Calculated properties

Crystal; Symmetry; Theory; Energy above hull [meV/atom]; Cohesive energy [eV/atom]; States at Fermi level [per eV per atom]; Unenhanced Sommerfeld coefficient [mJ/(mol K²)]; Density [g/cm³]; Formation energy with spin-orbit coupling [eV/atom]
Al4Ta2Zr; I4/mmm, No. 139; DFT (r2SCAN); 28; 5.56; 0.23; 3.78; 7.64; -0.423